Computed values

Crystal, Space group, Method, Result
Sr2NiO3F, I4mm, r2SCAN, magnetic transition temperature (MFA) 250 K; θCW 248 K
ScCo2GeC, Cmcm, r2SCAN, reflectance at 450 nm 47 %; reflectance at 550 nm 47 %; reflectance at 633 nm 50 %; reflectance at 650 nm 52 %